Calculated properties

crystal & space group & functional & net magnetization [μ_B/atom] \\
\hline
AlFeRh2 & P4/mmm & HSE06 & 1.13 \\
RuNaCs2OF5 & I4mm & r2SCAN & 0.00 \\